{"formula": "Ti3Ge", "sg": "Fm-3m", "xc": "r2SCAN meta-GGA", "largest local moment [μ_B]": 1.20, "net magnetization [T]": 0.33, "absolute spin polarisation at the Fermi level [%]": 25, "energy by which FM order is favored over the best competing order [meV per magnetic atom]": 98.8}
{"formula": "NbCoC", "sg": "P4/mmm", "xc": "r2SCAN meta-GGA", "remark": "the magnetic order is undecided", "largest local moment [μ_B]": 1.45, "net magnetization [T]": 0.49, "absolute spin polarisation at the Fermi level [%]": 22, "energy by which FM order is favored over the best competing order [meV per magnetic atom]": 3.4}
{"formula": "hexagonal VSe (vanadium monoselenide)", "sg": "No. 194", "xc": "r2SCAN meta-GGA", "largest local moment [μ_B]": 2.38, "net magnetization [T]": 0.00, "energy by which FM order is favored over the best competing order [meV per magnetic atom]": -240}
{"formula": "monoclinic NbWO5", "sg": "No. 15", "xc": "HSEsol", "largest local moment [μ_B]": 0.39, "net magnetization [T]": 0.14}
{"formula": "rhombohedral Co2Ni4Cu", "sg": "No. 166", "xc": "r2SCAN meta-GGA", "remark": "the magnetic order is undecided", "largest local moment [μ_B]": 2.00, "net magnetization [T]": 1.01, "absolute spin polarisation at the Fermi level [%]": 69, "energy by which FM order is favored over the best competing order [meV per magnetic atom]": 1}
{"formula": "Sc3Se", "sg": "Cmcm", "xc": "r2SCAN meta-GGA", "remark": "the magnetic order is undecided", "largest local moment [μ_B]": 0.22, "net magnetization [T]": 0.00, "absolute spin polarisation at the Fermi level [%]": 0.00, "energy by which FM order is favored over the best competing order [meV per magnetic atom]": -1}
{"formula": "monoclinic La2Ni", "sg": "No. 12", "xc": "r2SCAN meta-GGA", "largest local moment [μ_B]": 0.08, "net magnetization [T]": 0.06, "absolute spin polarisation at the Fermi level [%]": 1, "energy by which FM order is favored over the best competing order [meV per magnetic atom]": 7}
{"formula": "trigonal CrSb2O6", "sg": "No. 147", "xc": "r²SCAN+U", "largest local moment [μ_B]": 2.37, "net magnetization [T]": 0.00, "energy by which FM order is favored over the best competing order [meV per magnetic atom]": -4}